monoclinic C10H10MnN4O10 (P2_1/c) | r²SCAN+rVV10 | absolute difference between majority- and minority-spin VBM energies: 1.96 eV | energy separation between the spin-up and spin-down conduction band minima: 0.01 eV
monoclinic Cs2NaVF6 (cesium sodium vanadium fluoride) (C2/m) | r²SCAN+U | absolute difference between majority- and minority-spin VBM energies: 3.45 eV | energy separation between the spin-up and spin-down conduction band minima: 1.25 eV
monoclinic Li2ScPuSe4 (lithium scandium plutonium selenide) (P2/m) | r²SCAN | absolute difference between majority- and minority-spin VBM energies: 1.19 eV | energy separation between the spin-up and spin-down conduction band minima: 0.34 eV
Cs3CeF6 (Fm-3m) | r²SCAN+U | absolute difference between majority- and minority-spin VBM energies: 4.55 eV | energy separation between the spin-up and spin-down conduction band minima: 0.02 eV
Ti3V2Sb(PO4)6 (R3) | r²SCAN+U | absolute difference between majority- and minority-spin VBM energies: 0.27 eV | energy separation between the spin-up and spin-down conduction band minima: 0.04 eV
monoclinic KPb2UBr8 (potassium lead uranium bromide) (P2/m) | r²SCAN+U | absolute difference between majority- and minority-spin VBM energies: 1.77 eV | energy separation between the spin-up and spin-down conduction band minima: 0.03 eV
monoclinic MgCoMn3O8 (magnesium cobalt manganese oxide) (C2/m) | r²SCAN+U | absolute difference between majority- and minority-spin VBM energies: 1.02 eV | energy separation between the spin-up and spin-down conduction band minima: 0.69 eV
orthorhombic LaVSe3 (lanthanum vanadium selenide) (Pnma) | r²SCAN | absolute difference between majority- and minority-spin VBM energies: 0.12 eV | energy separation between the spin-up and spin-down conduction band minima: 0.29 eV